Simulation summary

TaNi6Cd (P4/mmm), (001) biaxial strain, ε = -1% by DFT (r2SCAN) => theoretical bandgap energy 0.00 eV
SbBO3 (P21/c) by DFT (r2SCAN) => magnetic moment per atom 0.00 μB per atom
wurtzite ZnO (P63mc), F on O's site next to Si on Zn's site by hybrid DFT (HSE06) => total magnetic moment in charge state +3 0 Bohr magnetons
glassy O66.67Si33.33, S substitutional on Si, site average by DFT (r2SCAN) (remark: the same calculation in HSE06 failed its lab check; a learned potential made the glass) => trap level Et − Ev (+2/+1) 1.94 eV, trap level Et − Ev (+1/0) 1.28 eV, trap level Et − Ev (0/-1) 4.62 eV, trap level Et − Ev (+2/0) 1.61 eV
TaNb2N3 (P6_3/mmc) by DFT (r2SCAN) => e-ph resistivity at 300 K (I ∥ ab) 23.19 μΩ-cm, phonon-limited resistivity along the c axis at 300 K 22.82 μΩ-cm, electron-phonon mass enhancement parameter λ 0.194, electron mean free path (EMFP) at 300 K 13.40 nm
ordered Cd0.5Zn0.5S (Pna2_1), S on the Cd site by r²SCAN with HSE06 band edges => trap level Et − Ev (+2/+1) 0.21 eV, trap depth Ec − Et (+2/+1) 2.48 eV, trap level Et − Ev (+1/0) 0.70 eV, trap depth Ec − Et (+1/0) 1.98 eV, trap level Et − Ev (0/-1) 1.74 eV, trap depth Ec − Et (0/-1) 0.95 eV
Zn2P2S6 (zinc phosphorus trisulfide) (R-3) by r²SCAN+rVV10 => exfoliation energy (E_exf) 16.8 meV Å⁻², per-atom exfoliation energy 52 meV per atom, depth of the monolayer valence band maximum below the vacuum level 6.34 eV, E_vac − E_CBM (monolayer) 3.63 eV
wurtzite-stannite Cu2HgSiS4, Mn substitutional on Hg, sublattice concentration 1/4 by r²SCAN+rVV10 => total spin magnetic moment of the cell 5 Bohr magnetons, largest atomic spin magnetic moment 4.325 Bohr magnetons
C5H5BBrF4N (C2/c) by hybrid DFT (HSE06) => theoretical bandgap energy 4.79 eV
P63/mcm Y5Si3(10-10) on I41md NbP(001) by r²SCAN+rVV10 => shortest nearest-neighbor distance across the interface 2.59 Å
Ca3Al2N4 (C2/c) by DFT (r2SCAN) => K0 121 GPa
Hf3Bi2Te2 (C2/m) by r²SCAN+rVV10 => V/N 27.1 A^3/atom
Zn3V2O8 (Cmce), holes by r²SCAN + SOC => Seebeck coefficient at 600 K and a carrier concentration of 1e+18 cm⁻³ 720 uV/K, Seebeck coefficient at 600 K and a carrier concentration of 1e+19 cm⁻³ 522 uV/K, Seebeck coefficient at 600 K and a carrier concentration of 1e+20 cm⁻³ 328 uV/K, Seebeck coefficient at 600 K and a carrier concentration of 1e+21 cm⁻³ 159 uV/K
Pd2ZnAl (P4/mmm) by DFT (PBEsol) => lowest q = 0 optical phonon frequency ν_opt (minus sign if imaginary) 108.0 cm^-1
Na4NiSeO6 (C2) by r²SCAN+U shifted to the HSE06 gap => zero-frequency electronic refractive index 1.80, high-frequency dielectric constant 3.24, real part of the complex refractive index at 589 nm 1.83, zero-frequency electronic birefringence Δn(0) 0.053, birefringence value (Δn) at λ = 589 nm 0.060, V-number 31
In3GaAs3P (P4/mmm), ε_biax = +2.4% in the (001) plane, all other strains zero by DFT (r2SCAN) => density of states within about 0.2 eV of the Fermi energy 0.562 states/eV per atom, energy relative to the unstrained structure 13.46 meV per atom, mean biaxial stress (tension positive) 3.929 GPa
InSiS3 (R-3) by hybrid DFT (HSE06) => theoretical minimum direct band gap 2.96 eV, mass density 3.23 g/cm^3, E_compound − E_competing phases 43 meV per atom
Y2RuZn2 (C2/m) by DFT (r2SCAN) => real dielectric function ε1(633 nm) -4.5, ε2 at 633 nm 19
TaWMn4AlSn (R3m) by DFT (r2SCAN) => mass density 9.91 g/cm^3, E_compound − E_competing phases 107 meV per atom, cohesive energy (E_coh) 4.49 eV atom⁻¹, total density of states (TDOS) at EF 0.38 per eV per atom
TiP2Se6 (Fdd2) by r²SCAN+rVV10 => principal EFG component Vzz at the Ti site -1.79 ×10²¹ V/m², EFG asymmetry parameter η at the Ti site 0.09, Ti quadrupolar coupling magnitude 10.7 MHz, position of the highest-frequency peak in the titanium NQR spectrum 2.29 MHz, principal EFG component Vzz at the P site 0.48 ×10²¹ V/m², EFG asymmetry parameter η at the P site 0.30
ScPtCu2 (I4/mmm) by DFT (r2SCAN) => average interband ε₂ between 800 and 2500 nm 9.0
AcRu2B2 (Fddd) by DFT (r2SCAN) => principal EFG component Vzz at the Ac site -13.2 ×10²¹ V/m², EFG asymmetry parameter η at the Ac site 0.39, principal EFG component Vzz at the Ru site 13.4 ×10²¹ V/m², EFG asymmetry parameter η at the Ru site 0.44, Ru quadrupolar coupling magnitude 149 MHz, position of the highest-frequency peak in the ruthenium NQR spectrum 43.2 MHz
Ba3NiSb2O9 (P6_3mc) by hybrid DFT (HSE06) => theoretical bandgap energy 2.38 eV
BaMg4In2 (R-3m) by DFT (r2SCAN) => bare conduction-electron plasma energy Ep 3.60 eV, minimum unscreened plasma energy over polarizations 2.79 eV, lowest plasmon frequency 10.12 eV, LSPR quality factor −ε′/ε″ (λ = 633 nm) 0.11, absorptance averaged over the solar spectrum in the opaque limit 40 %, visible transmittance T_vis at a film thickness of 10 nm 19 %